{"formula": "monoclinic LiAsO2", "sg": "P2_1, no. 4", "xc": "r2SCAN", "ε_inf": 3.22, "frequency of the softest optical mode at the Brillouin-zone center [1/cm]": 111, "max. Gamma-point phonon frequency (incl. LO/TO splitting) [1/cm]": 884}
{"formula": "DyS", "sg": "Fm-3m", "xc": "r2SCAN", "smallest principal plasma frequency ħω_p [eV]": 7.14, "solar absorptance of a flat surface [%]": 18, "luminous transmittance in daylight (200 nm film) [%]": 0.0, "Ep,mid/Ep,max of the three principal plasma energies": 1}
{"formula": "monoclinic ordered AgTe0.5S1.5", "sg": "Cc, no. 9", "xc": "r2SCAN+rVV10", "ΔHf [eV per atom]": -0.1}
{"formula": "cubic Li4Al3Si3O12Cl", "sg": "P-43n, no. 218", "xc": "r2SCAN, of the electrons alone, at long wavelengths", "optical birefringence": 0.000, "refractive index n": 1.540}
{"formula": "hexagonal W4B4C3", "sg": "P6_3/mmc, no. 194", "xc": "r2SCAN", "net magnetic moment μ [μB per atom]": 0.0}
{"formula": "LiSrAgC4", "sg": "P1", "xc": "r2SCAN", "ΔHf [eV per atom]": 0.2}
{"formula": "KCu3S2", "sg": "C2/m", "xc": "PBE", "m*e along the lightest axis [mₑ]": 0.235, "largest principal value of the conduction-band effective mass tensor [mₑ]": 0.319, "m*_DOS,e [mₑ]": 0.257, "CB to CB+1 separation ΔE at the CBM k-point [eV]": 0.80, "lowest hole effective mass in any crystal direction [mₑ]": 0.312, "effective hole mass mh* along the direction of largest mass [mₑ]": 8.573}
{"formula": "orthorhombic ordered PbSe0.5Te0.5", "sg": "Pmc2_1, no. 26", "case": "(110) face, 9.5 Å thick", "xc": "PBE", "remark": "doubtful: it includes the strain energy of another functional's geometry", "specific surface energy [J/m^2]": 0.1}
{"formula": "trigonal Cs3Bi2Cl9", "sg": "P-3m1, no. 164", "xc": "HSE06 with spin-orbit coupling", "ΔEg (smallest vertical gap minus band gap, HSE06 with SOC) [eV]": 0.14, "Eg(HSE06) − Eg(HSE06+SOC) [eV]": 1.11}
{"formula": "Rb2Pt3S4", "sg": "Fmmm", "case": "temperature: 300", "xc": "Boltzmann equation in PET-MAD, on a structure that the potential relaxed and DFT didn't", "isotropic average of the lattice thermal conductivity κl at 300 K from MLP-based BTE calculations [W/(m·K)]": 1.87, "lattice thermal conductivity (LTC) along the highest-LTC direction, MLFF-based BTE, 300 K [W/(m·K)]": 2.96, "smallest principal value of the MLIP-based BTE lattice thermal conductivity tensor at 300 K [W/(m·K)]": 0.29, "lattice thermal conductivity anisotropy ratio κ_max/κ_min at 300 K (BTE, machine-learned potential)": 10.13, "κL,avg (300 K, isotopically pure, BTE, MLIP) [W/(m·K)]": 1.89, "mean relative phonon linewidth at 300 K (BTE, machine-learning potential) [%]": 2.3}
{"formula": "LuPdZn2", "sg": "Cmcm", "xc": "r2SCAN", "net magnetic moment μ [μB per atom]": 0.0}
{"formula": "Y2ScGaN4", "sg": "R-3m", "xc": "PBEsol", "lowest Γ-point phonon frequency excluding acoustic modes (imaginary reported as negative) [1/cm]": 77.19, "direction-averaged optical dielectric constant": 10.43, "average linear CTE at 300 K [ppm/°C]": 10.67, "in-plane (⊥ c) coefficient of linear thermal expansion at 300 K [ppm/°C]": 10.87, "c-axis coefficient of thermal expansion (CTE) at 300 K [ppm/°C]": 10.27, "overall Grueneisen parameter (T = 300 K)": 2.189}
{"formula": "rhombohedral PbV2Cl6", "sg": "R3, no. 146", "xc": "r2SCAN+rVV10", "ΔHf [eV per atom]": -1.6}
{"formula": "orthorhombic SrIBr", "sg": "Pnma, no. 62", "case": "temperature: 300", "xc": "Boltzmann equation in PET-MAD, on a structure that the potential relaxed and DFT didn't", "isotropic average of the lattice thermal conductivity κl at 300 K from MLP-based BTE calculations [W/(m·K)]": 0.82, "lattice thermal conductivity (LTC) along the highest-LTC direction, MLFF-based BTE, 300 K [W/(m·K)]": 0.83, "smallest principal value of the MLIP-based BTE lattice thermal conductivity tensor at 300 K [W/(m·K)]": 0.80, "lattice thermal conductivity anisotropy ratio κ_max/κ_min at 300 K (BTE, machine-learned potential)": 1.03, "κL,avg (300 K, isotopically pure, BTE, MLIP) [W/(m·K)]": 0.82, "mean relative phonon linewidth at 300 K (BTE, machine-learning potential) [%]": 4.0}
{"formula": "rhombohedral InSnBr3", "sg": "R3c, no. 161", "xc": "HSE06", "theoretical min. direct gap [eV]": 3.42}
{"formula": "hexagonal Pt2ZrAl", "sg": "P6_3/mmc, no. 194", "xc": "r2SCAN", "theoretical density [g cm⁻³]": 12.30, "E_coh [eV per atom]": 6.40, "DOS(EF) [per eV per atom]": 0.57}